First-principles data

compound & symmetry & method & remark & magnetic moment [μB/formula unit] \\
\hline
RbFe(CO3)2 & R-3m, No. 166 & r2SCAN & - & 0.00 \\
Na3NpTi2S6 & C2/m & r2SCAN & - & 6.0 \\
Ir4Co5 & I4/mmm, No. 139 & r2SCAN+rVV10 & - & 9.85 \\
KLuFeCl6 & P312 & CAM-B3LYP & another spin order may be lower & 4.00 \\
Cu2MoCl6 & R3, No. 146 & r2SCAN+D3(BJ) & another spin order may be lower & 2.00 \\
Cs16Ag7Bi8InBr48 & R-3, No. 148 & HSEsol & - & 0.00 \\
BiMnO3 & C2/c, No. 15 & r2SCAN+U & - & 4.0 \\
Li2V3O5 & P42/m, No. 84 & r2SCAN+U & - & 0.00 \\
Fe2Pd5 & I4/mmm, No. 139 & r2SCAN & the magnetic order is undecided & 7.97 \\
Ti2TaMn2 & Cmcm, No. 63 & r2SCAN & - & 0.2 \\
GaCrMoTe4 & P-1, No. 2 & r2SCAN+rVV10 & - & 0.00 \\
TaNb4Sb2 & I4/mmm, No. 139 & r2SCAN+rVV10 & - & 0.00 \\
Cr3Co & Cmcm, No. 63 & optB88-vdW & doubtful; another spin order may be lower & 2.76 \\
CsCaSiTe3 & P-31m & r2SCAN+rVV10 & - & 0.00 \\
Ir2CoNiAl4 & P4mm, No. 99 & PBEsol & another spin order may be lower & 0.50 \\
CeCu2Pb2 & I4/mmm, No. 139 & r2SCAN & another spin order may be lower & 1.05 \\
CuBi2F8 & C2/m & PBEsol & another spin order may be lower & 1.00 \\
LiAlSe2 & P212121, No. 19 & r2SCAN & - & 0.00 \\
Zn2VO(PO4)2 & I4cm, No. 108 & r2SCAN+U & - & 0.00 \\
NaScTi7O16 & Pmm2, No. 25 & B3LYP & - & 0.00 \\
Ca2GaSnN3 & C2/m, No. 12 & r2SCAN & - & 0.00 \\
RuIrCo & P3m1, No. 156 & PBEsol & doubtful; another spin order may be lower & 1.50 \\
Ca7CdZn16Sb16 & C2/m, No. 12 & HSEsol & - & 0.00 \\
LaBeH5 & Imm2, No. 44 & r2SCAN & - & 0.00 \\
Sr7Sn(BO3)6 & R-3, No. 148 & HSE06 & - & 0.00 \\
Ge3Te4 & P212121, No. 19 & r2SCAN+rVV10 & - & 0.00 \\
thortveitite-type Sc2Ge2O7 & C2/m & r2SCAN & - & 0.00 \\
NaY2C & P-3m1 & r2SCAN & - & 0.79 \\
Na2CuN & C2/c, No. 15 & HSE06 & - & 0.00 \\
Ga5Si11As4 & Pm & r2SCAN & - & 0.00 \\
CoCu & P-6m2, No. 187 & LDA & - & 1.57 \\
AgCdAl8 & R3m & PBEsol & - & 0.00 \\